First-principles data

Calculations on the (21-30) surface of Nb7Ru6B8 [P6/m] (ending in Nb (out of Nb3B2) over Ru, half a plane of Nb4B4, B, Ru, Ru, Nb2B2 (out of Nb3B2) and Ru) with r2SCAN yield a surface formation energy of 3.45 J/m².